formula  symmetry  theory  result
HfZrCl8  P2, No. 3  SevenNet-0+D3(BJ) (machine-learned potential)  unit-cell volume 267.4 Å³; number of formula units Z 1
GeSb2S4  I-4m2  r²SCAN  volume of the unit cell (Z = 2) 322.8 Å³; volume per atom 23.06 Å³
Ti6Co4CuAg  I4/mmm, No. 139  MACE-MPA-0 (machine-learned potential)  unit-cell volume 340.7 Å³; number of formula units Z 2
Sb6AlP4As3  R3m, No. 160  GGA-PBEsol  volume of the unit cell (hexagonal axes) 1265 Å³; number of atoms in the cell 42